ordered HgSn0.5Si0.5P2 (space group I-4), at 600 K | DFT-r2SCAN | cubic anharmonicity of the forces at classical thermal amplitudes as a percentage of the harmonic term 26 | percent 4-phonon contribution to τ⁻¹ of heat-carrying phonons 36 | percentage of κ_lat carried by phonon coherences 11
Cu2HgSe2SiTe2 (space group Fmm2), at 300 K | r2SCAN+rVV10 | cubic anharmonicity of the forces at classical thermal amplitudes as a percentage of the harmonic term 22 | percent 4-phonon contribution to τ⁻¹ of heat-carrying phonons 30 | percentage of κ_lat carried by phonon coherences 9